Calculated properties

At the PBEsol+DMFT level, PdCuO<sub>2</sub> [C2/m] (lattice parameters set to PdAgO<sub>2</sub> values) shows a largest lasting moment of a d shell in the paramagnet of 0.130 μB, a largest instantaneous moment of a d shell of 1.158 μB and a mass enhancement of the quasiparticles of 1.069.

At the PBEsol+DMFT level, the (110) surface of TiAuAl [I4mm] (thickness t = 8.3 Å) shows a largest lasting moment of a d shell in the paramagnet of 0.594 μB, a largest instantaneous moment of a d shell of 1.734 μB and a mass enhancement of the quasiparticles of 1.396.

At the PBEsol+DMFT level, Ni<sub>2</sub>Fe [P2/m] (+1.8% shear deformation between [010] and [001]) shows a largest lasting moment of a d shell in the paramagnet of 2.214 μB and a largest instantaneous moment of a d shell of 2.570 μB.

At the PBEsol+DMFT level, Fe<sub>5</sub>Co<sub>2</sub>Pt [R3m] shows a largest lasting moment of a d shell in the paramagnet of 2.417 μB and a largest instantaneous moment of a d shell of 2.683 μB.

According to PBEsol+DMFT, Sr<sub>2</sub>Cu<sub>2</sub>O<sub>5</sub> [Pbam] has a largest lasting moment of a d shell in the paramagnet of 0.042 μB, a largest instantaneous moment of a d shell of 0.862 μB and a mass enhancement of the quasiparticles of 1.159.

According to PBEsol+DMFT, CoAl<sub>6</sub>Ge<sub>2</sub> [P-62m] (ordered P-62m structure with 50% unlike-atom pairs) has a largest lasting moment of a d shell in the paramagnet of 0.002 μB, a largest instantaneous moment of a d shell of 1.301 μB and a mass enhancement of the quasiparticles of 1.040.

According to PBEsol+DMFT, the (001) surface of Ni<sub>5</sub>Cu<sub>4</sub> [I4/mmm] (thickness t = 3.5 Å) has a largest lasting moment of a d shell in the paramagnet of 0.546 μB, a largest instantaneous moment of a d shell of 1.015 μB and a mass enhancement of the quasiparticles of 3.800.

At the PBEsol+DMFT level, MgMnH<sub>6</sub> [P312] (remark: not the ground state) shows a largest lasting moment of a d shell in the paramagnet of 3.249 μB and a largest instantaneous moment of a d shell of 3.438 μB.

At the PBEsol+DMFT level, MgBeMn<sub>2</sub>Te<sub>4</sub> [Cm] (+3% strain applied along the [010] axis) shows a largest lasting moment of a d shell in the paramagnet of 4.756 μB and a largest instantaneous moment of a d shell of 4.782 μB.

At the PBEsol+DMFT level, sodium manganese orthosilicate [Pc] shows a largest lasting moment of a d shell in the paramagnet of 4.831 μB and a largest instantaneous moment of a d shell of 4.848 μB.

According to PBEsol+DMFT, a neutral nitrogen vacancy in AuMn$_3$N [Pm$\bar{3}$m, #221] (supercell of 35 atoms) (remark: not the ground state) has a largest lasting moment of a d shell in the paramagnet of 3.778 μB and a largest instantaneous moment of a d shell of 3.894 μB.

According to PBEsol+DMFT, Mn<sub>5</sub>CoNi [R3m] has a largest lasting moment of a d shell in the paramagnet of 0.685 μB, a largest instantaneous moment of a d shell of 2.160 μB and a mass enhancement of the quasiparticles of 1.716.